B4 Mo1 Y1 [No. 55], calculated at 300 K by r²SCAN -> frequency below which phonons contribute 50% of κL 110 cm-1, frequency below which phonons contribute 90% of κL 164 cm-1
Ta2Ge [Pnma], dilute Y solute by r²SCAN (remark: it replaces Ta) -> enthalpy of solution at saturation 0.66 eV, ΔV on adding the solute 8.7 Å³ per solute atom